Computed values

When Ba4Bi3SiO12 (R-3, #148) (wavelength: 555, thickness: 200) is calculated with DFT (r2SCAN), the smallest eigenvalue of the plasma frequency tensor is 1.58 eV, the Ep,mid/Ep,max of the three principal plasma energies is 1, the optical transmission window width above the lowest-energy plasmon is 0.37 eV, the reflectance at 555 nm is 13 %, the plasmonic FOM (−Re ε/Im ε) at 555 nm is 0.00 and the CIE 1976 lightness (L*) is 45.